Computed values

According to PBEsol, hcp La (No. 194) ((10-10) plane strained biaxially by -0.75%) (remark: doubtful) has a mean carrier speed at the Fermi energy of 3.392 10⁵ m/s. At the PBEsol level, ε-TiH<sub>2</sub> (remark: doubtful) shows a mean carrier speed at the Fermi energy of 2.269 10⁵ m/s. At the r2SCAN+rVV10 level, AgAl (No. 166) (remark: doubtful) shows a mean carrier speed at the Fermi energy of 9.110 10⁵ m/s. At the PBEsol level, B2 PdCu (No. 221) (under biaxial strain of +3% in the (110) plane, other dimensions fixed) shows a mean carrier speed at the Fermi energy of 3.690 10⁵ m/s, a direction-averaged ω<sub>p</sub> of 5.669 eV, a mean ρ<sub>0</sub> × λ over crystal directions of 9.241 10⁻¹⁶ Ω m², a strain energy of 27.84 meV/atom and an average in-plane normal stress (+ tensile, − compressive) of 10.48 GPa. At the LDA level, HfTaN2 (P-6m2) (remark: doubtful) shows a mean carrier speed at the Fermi energy of 5.029 10⁵ m/s. According to r2SCAN+SOC, Ti<sub>2</sub>PtAl (No. 156) (in the Ti<sub>2</sub>CuAl lattice) (remark: doubtful) has a mean carrier speed at the Fermi energy of 2.824 10⁵ m/s. According to PBEsol, NbZrN<sub>2</sub> (No. 187) (remark: doubtful) has a mean carrier speed at the Fermi energy of 4.322 10⁵ m/s.